Computed values

We ran DFT (PBE) on CaTaO₂N [Pmc2₁] and found that its volume of the conventional unit cell is 250.8 Å³ and its number of atoms in the cell is 20. We ran SevenNet-0 (machine-learned potential) on indium gallium aluminum phosphide (InGa₂AlP₄) [P4̄m2] and found that its volume of the unit cell is 176.7 Å³ and its number of atoms in the cell is 8. We ran DFT (r2SCAN) on scandium zinc carbide (Sc₃ZnC) [Pm3̄m] and found that its unit cell volume is 90.78 Å³, its number of formula units Z is 1 and its volume per atom is 18.16 Å³. We ran DFT (PBEsol) on gold gallium telluride (AuGaTe₂) [I4̄2d] and found that its unit cell volume (Z = 4) is 471.8 Å³.